Compound, Space group, System, Functional, Lattice thermal conductivity within one 100 nm grain (a) [W/(m K)], Lattice thermal conductivity within one 100 nm grain (b) [W/(m K)], Lattice thermal conductivity within one 100 nm grain (c) [W/(m K)]
KSrBe₂(BO₃)₂F, P6₃/m, calculated at 300 K, r2SCAN meta-GGA, 2.8, 2.8, 1.3